Calculated properties

Q: What does r2SCAN+U give for MnFeP4O12 (C2/c)?
A: The vibrational entropy (50 K) is 23 J/(mol K), the vibrational entropy (100 K) is 77 J/(mol K), the vibrational entropy (200 K) is 194 J/(mol K), the vibrational entropy (298 K) is 297 J/(mol K), the vibrational entropy (600 K) is 533 J/(mol K) and the vibrational entropy (1000 K) is 738 J/(mol K).

Task: estimate the DFT (r2SCAN) result for Na2YbGeO4 (I-42m).
Answer: vibrational entropy (50 K) 17.6 J/(mol K), vibrational entropy (100 K) 54.4 J/(mol K), vibrational entropy (200 K) 128.0 J/(mol K), vibrational entropy (298 K) 187.2 J/(mol K), vibrational entropy (600 K) 311.2 J/(mol K) and vibrational entropy (1000 K) 409.6 J/(mol K)

Q: What does DFT (r2SCAN) give for ZnC4O4·2H2O (C2/c)?
A: The vibrational entropy (50 K) is 20 J/(mol K), the vibrational entropy (100 K) is 66 J/(mol K), the vibrational entropy (200 K) is 154 J/(mol K), the vibrational entropy (298 K) is 226 J/(mol K), the vibrational entropy (600 K) is 394 J/(mol K) and the vibrational entropy (1000 K) is 544 J/(mol K).

Q: What does DFT (r2SCAN) give for Ca2TeO5 (C2/c)?
A: The vibrational entropy (50 K) is 7.2 J/(mol K), the vibrational entropy (100 K) is 32.8 J/(mol K), the vibrational entropy (200 K) is 94.4 J/(mol K), the vibrational entropy (298 K) is 148.8 J/(mol K), the vibrational entropy (600 K) is 268.8 J/(mol K) and the vibrational entropy (1000 K) is 365.6 J/(mol K).

Task: estimate the DFT (r2SCAN) result for Li2TaO3 (Immm).
Answer: vibrational entropy (50 K) 6.0 J/(mol K), vibrational entropy (100 K) 21.0 J/(mol K), vibrational entropy (200 K) 63.0 J/(mol K), vibrational entropy (298 K) 103.2 J/(mol K), vibrational entropy (600 K) 192.6 J/(mol K) and vibrational entropy (1000 K) 265.8 J/(mol K)

Task: estimate the r2SCAN+rVV10 result for InPSeS3 (P1).
Answer: vibrational entropy (50 K) 27.0 J/(mol K), vibrational entropy (100 K) 68.4 J/(mol K), vibrational entropy (200 K) 135.6 J/(mol K), vibrational entropy (298 K) 184.8 J/(mol K), vibrational entropy (600 K) 282.0 J/(mol K) and vibrational entropy (1000 K) 356.4 J/(mol K)

Task: estimate the r2SCAN+rVV10 result for CaMg2SbAs (P3m1).
Answer: vibrational entropy (50 K) 15.5 J/(mol K), vibrational entropy (100 K) 53.5 J/(mol K), vibrational entropy (200 K) 119.0 J/(mol K), vibrational entropy (298 K) 164.0 J/(mol K), vibrational entropy (600 K) 248.0 J/(mol K) and vibrational entropy (1000 K) 311.0 J/(mol K)

Task: estimate the DFT (r2SCAN) result for Lu15ScO24 (C2).
Answer: vibrational entropy (50 K) 64 J/(mol K), vibrational entropy (100 K) 232 J/(mol K), vibrational entropy (200 K) 576 J/(mol K), vibrational entropy (298 K) 868 J/(mol K), vibrational entropy (600 K) 1484 J/(mol K) and vibrational entropy (1000 K) 1976 J/(mol K)

Task: estimate the DFT (r2SCAN) result for Ba(OH)Br (Pnma).
Answer: vibrational entropy (50 K) 24.8 J/(mol K), vibrational entropy (100 K) 55.6 J/(mol K), vibrational entropy (200 K) 100.0 J/(mol K), vibrational entropy (298 K) 131.2 J/(mol K), vibrational entropy (600 K) 191.2 J/(mol K) and vibrational entropy (1000 K) 237.2 J/(mol K)

Task: estimate the DFT (r2SCAN) result for Ag2MgSiS4 (I-42m).
Answer: vibrational entropy (50 K) 45.6 J/(mol K), vibrational entropy (100 K) 100.0 J/(mol K), vibrational entropy (200 K) 190.4 J/(mol K), vibrational entropy (298 K) 256.8 J/(mol K), vibrational entropy (600 K) 387.2 J/(mol K) and vibrational entropy (1000 K) 487.2 J/(mol K)

Q: What does DFT (r2SCAN) give for HgCd(SCN)4 (I-4)?
A: The vibrational entropy (50 K) is 80 J/(mol K), the vibrational entropy (100 K) is 174 J/(mol K), the vibrational entropy (200 K) is 312 J/(mol K), the vibrational entropy (298 K) is 412 J/(mol K), the vibrational entropy (600 K) is 610 J/(mol K) and the vibrational entropy (1000 K) is 771 J/(mol K).

Q: What does DFT (r2SCAN) give for ordered In0.25Ga0.75N (P3m1)?
A: The vibrational entropy (50 K) is 2.0 J/(mol K), the vibrational entropy (100 K) is 8.6 J/(mol K), the vibrational entropy (200 K) is 23.0 J/(mol K), the vibrational entropy (298 K) is 35.8 J/(mol K), the vibrational entropy (600 K) is 65.0 J/(mol K) and the vibrational entropy (1000 K) is 89.0 J/(mol K).

Q: What does r2SCAN+rVV10 give for lucabindiite (KAs4O6Cl)?
A: The vibrational entropy (50 K) is 44 J/(mol K), the vibrational entropy (100 K) is 118 J/(mol K), the vibrational entropy (200 K) is 234 J/(mol K), the vibrational entropy (298 K) is 322 J/(mol K), the vibrational entropy (600 K) is 503 J/(mol K) and the vibrational entropy (1000 K) is 649 J/(mol K).

Task: estimate the r2SCAN+rVV10 result for Na2ZnGe2Se6 (I4/mcm).
Answer: vibrational entropy (50 K) 73 J/(mol K), vibrational entropy (100 K) 176 J/(mol K), vibrational entropy (200 K) 330 J/(mol K), vibrational entropy (298 K) 431 J/(mol K), vibrational entropy (600 K) 617 J/(mol K) and vibrational entropy (1000 K) 756 J/(mol K)

Q: What does DFT (r2SCAN) give for Ni3N (P6322)?
A: The vibrational entropy (50 K) is 5.2 J/(mol K), the vibrational entropy (100 K) is 24.8 J/(mol K), the vibrational entropy (200 K) is 65.2 J/(mol K), the vibrational entropy (298 K) is 96.0 J/(mol K), the vibrational entropy (600 K) is 158.8 J/(mol K) and the vibrational entropy (1000 K) is 208.4 J/(mol K).

Q: What does r2SCAN+rVV10 give for BaP3 (C2/m)?
A: The vibrational entropy (50 K) is 14.8 J/(mol K), the vibrational entropy (100 K) is 41.6 J/(mol K), the vibrational entropy (200 K) is 86.8 J/(mol K), the vibrational entropy (298 K) is 120.0 J/(mol K), the vibrational entropy (600 K) is 185.2 J/(mol K) and the vibrational entropy (1000 K) is 235.2 J/(mol K).

Task: estimate the r2SCAN+rVV10 result for CH10AlFN2O6P2 (Cmcm).
Answer: vibrational entropy (50 K) 14 J/(mol K), vibrational entropy (100 K) 53 J/(mol K), vibrational entropy (200 K) 147 J/(mol K), vibrational entropy (298 K) 239 J/(mol K), vibrational entropy (600 K) 462 J/(mol K) and vibrational entropy (1000 K) 676 J/(mol K)

Task: estimate the DFT (r2SCAN) result for CaSc3(BO3)4 (R32).
Answer: vibrational entropy (50 K) 16 J/(mol K), vibrational entropy (100 K) 72 J/(mol K), vibrational entropy (200 K) 206 J/(mol K), vibrational entropy (298 K) 324 J/(mol K), vibrational entropy (600 K) 592 J/(mol K) and vibrational entropy (1000 K) 822 J/(mol K)

Q: What does DFT (r2SCAN) give for LaCdSbO (P4/nmm)?
A: The vibrational entropy (50 K) is 24.0 J/(mol K), the vibrational entropy (100 K) is 61.2 J/(mol K), the vibrational entropy (200 K) is 115.2 J/(mol K), the vibrational entropy (298 K) is 151.6 J/(mol K), the vibrational entropy (600 K) is 218.8 J/(mol K) and the vibrational entropy (1000 K) is 269.2 J/(mol K).

Task: estimate the DFT (r2SCAN) result for SrZn(SeO4)2 (R-3).
Answer: vibrational entropy (50 K) 28 J/(mol K), vibrational entropy (100 K) 85 J/(mol K), vibrational entropy (200 K) 188 J/(mol K), vibrational entropy (298 K) 270 J/(mol K), vibrational entropy (600 K) 445 J/(mol K) and vibrational entropy (1000 K) 589 J/(mol K)

Task: estimate the DFT (r2SCAN) result for YSF (Pnma).
Answer: vibrational entropy (50 K) 6.3 J/(mol K), vibrational entropy (100 K) 23.4 J/(mol K), vibrational entropy (200 K) 57.3 J/(mol K), vibrational entropy (298 K) 82.5 J/(mol K), vibrational entropy (600 K) 131.7 J/(mol K) and vibrational entropy (1000 K) 169.2 J/(mol K)

Q: What does r2SCAN+U give for MgNi2O4 (I41/a)?
A: The vibrational entropy (50 K) is 2.8 J/(mol K), the vibrational entropy (100 K) is 16.1 J/(mol K), the vibrational entropy (200 K) is 59.5 J/(mol K), the vibrational entropy (298 K) is 103.6 J/(mol K), the vibrational entropy (600 K) is 205.8 J/(mol K) and the vibrational entropy (1000 K) is 289.8 J/(mol K).

Q: What does r2SCAN+rVV10 give for Ac2SiI2 (R-3m)?
A: The vibrational entropy (50 K) is 49.0 J/(mol K), the vibrational entropy (100 K) is 110.0 J/(mol K), the vibrational entropy (200 K) is 187.0 J/(mol K), the vibrational entropy (298 K) is 234.5 J/(mol K), the vibrational entropy (600 K) is 320.5 J/(mol K) and the vibrational entropy (1000 K) is 384.0 J/(mol K).

Task: estimate the DFT (r2SCAN) result for ErTi2Ga4 (I4/mmm).
Answer: vibrational entropy (50 K) 25.2 J/(mol K), vibrational entropy (100 K) 81.9 J/(mol K), vibrational entropy (200 K) 176.4 J/(mol K), vibrational entropy (298 K) 240.8 J/(mol K), vibrational entropy (600 K) 359.1 J/(mol K) and vibrational entropy (1000 K) 447.3 J/(mol K)